* Ba-Ni-Zn compound BaNi3Zn2 in P6/mmm, no. 191: r²SCAN E above hull 70 meV/atom, atomization energy per atom 3.27 eV/atom, N(E_F) 0.38 per eV per atom, unenhanced Sommerfeld coefficient γ 5.40 mJ/(mol K²), density 7.59 g/cm3
* Sc-Mn-Ga compound Sc2MnGa5 in I4/mmm, no. 139: r²SCAN E above hull 50 meV/atom, atomization energy per atom 3.66 eV/atom, N(E_F) 0.41 per eV per atom, unenhanced Sommerfeld coefficient γ 7.68 mJ/(mol K²), density 6.08 g/cm3
* SmNiGe2 in Cmcm: r²SCAN E above hull 0.0 meV/atom, N(E_F) 0.41 per eV per atom, unenhanced Sommerfeld coefficient γ 3.84 mJ/(mol K²), density 8.13 g/cm3
* barium zinc silicide BaZnSi in C2/m, no. 12: r²SCAN E above hull 111 meV/atom, atomization energy per atom 3.08 eV/atom, N(E_F) 0.11 per eV per atom, unenhanced Sommerfeld coefficient γ 0.78 mJ/(mol K²), density 5.24 g/cm3
* YMnNi2 in R-3m: r²SCAN E above hull 42 meV/atom, atomization energy per atom 4.45 eV/atom, N(E_F) 0.49 per eV per atom, unenhanced Sommerfeld coefficient γ 4.60 mJ/(mol K²), density 6.48 g/cm3
* La2MgSb4 in P-4m2: r2SCAN+rVV10 E above hull 30 meV/atom, atomization energy per atom 4.05 eV/atom, N(E_F) 0.22 per eV per atom, unenhanced Sommerfeld coefficient γ 3.64 mJ/(mol K²), density 6.13 g/cm3, formation energy E_f calculated with spin–orbit coupling (SOC) -0.993 eV/atom
* Ta-Mo compound Ta5Mo2 in R-3m, no. 166: PBEsol+DMFT electronic specific heat coefficient 16.331 mJ/(mol K²)
* perovskite Ti3AlC: PBEsol+DMFT electronic specific heat coefficient 7.580 mJ/(mol K²)
* indium gallium aluminum arsenide In2GaAlAs4 in P-4m2, no. 115: r²SCAN lowest zone-center optical phonon frequency (negative if imaginary) 52.99 1/cm, orientation-averaged linear thermal expansion coefficient α_L(300 K) 5.616 ×10⁻⁶ K⁻¹, mean Gruneisen parameter ⟨γ⟩ (300 K) 0.729, C_P(T = 300 K) 186.40 J/(mol K), S(298.15 K) 270.56 J/(mol K)
* Ti2CN in P63/mmc, no. 194: PBEsol+DMFT electronic specific heat coefficient 4.352 mJ/(mol K²)
* TaNb4CN4 in I4mm, no. 107, (110) surface, film 4.4 angstroms in thickness: PBEsol+DMFT electronic specific heat coefficient 10.97 mJ/(mol K²)
* holmium scandium sulfide HoScS3 in Pnma, no. 62: r²SCAN isochoric heat capacity C_V at T = 50 K 28.0 J/(mol K), isochoric heat capacity C_V at T = 100 K 66.0 J/(mol K), isochoric heat capacity C_V at T = 200 K 102.0 J/(mol K), isochoric heat capacity C_V at T = 298 K 113.5 J/(mol K), isochoric heat capacity C_V at T = 600 K 121.5 J/(mol K), isochoric heat capacity C_V at T = 1000 K 123.5 J/(mol K)